* hexagonal Ba3As2P [P-62m]: r2SCAN + SOC (remark: The undoped crystal's own electrons and holes change the coefficient by 10 μV/K or more up to 10¹⁸ per cm³ at 600 K and up to 10²⁰ at 900 K, and the second set's often at heavier doping and lower temperature too. Those values, of which some even have their sign reversed, hang on the gap, and on giving electrons and holes the same relaxation time. r2SCAN usually makes a gap too narrow. HSE06 gives these bands a gap of 0.91 eV) intrinsic thermopower at 300 K with a scattering rate proportional to the density of states -880 μV/K, intrinsic thermopower at 600 K with a scattering rate proportional to the density of states -516 μV/K, intrinsic thermopower at 900 K with a scattering rate proportional to the density of states -349 μV/K
* SrFI on CdPSe3: r2SCAN+rVV10 with HSE06 band edges (remark: this method failed a lab check: barrier for holes) ΔEv (CdPSe3 relative to SrFI) 0.978 eV